Formula; Space group; System; Method; Remark; net magnetization [Bohr magnetons per atom]
Li6LaAs3; P1; -; r²SCAN; -; 0.00
silver indium sulfide (AgInS2); Cm; -; r²SCAN; -; 0.00
Li3ScMo2Ir6; Immm; -; r2SCAN+rVV10; -; 0.00
CaFe6Ga6; Immm; -; r²SCAN; -; 0.00
NbVAu; P-1; -; r²SCAN; -; 0.00
VCr7; I4/mmm; -; r²SCAN; -; 0.02
Ca2LaMg; I4/mmm; -; r²SCAN; -; 0.00
EuPd2Ge; Pnma; -; r²SCAN; -; 0.00
KErO2; R-3m; -; GGA-PBEsol; -; 0.75
TlMoOI4; C2; -; r2SCAN+U+rVV10; -; 0.00
Sn2Ta2O7; Fd-3m; -; r²SCAN; -; 0.00
HgNi; Pm-3m; on the lattice of AuNi; r2SCAN+rVV10; -; 0.00
TiFeNiSn; F-43m; -; r²SCAN; -; 0.00
AuCo4NiSn2; Amm2; -; EV93; -; 0.53
CrPt2Ni2; C2/m; -; GGA-PBEsol; not the ground state; 0.07
C14 LaOs2; -; -; r2SCAN+D4; -; 0.00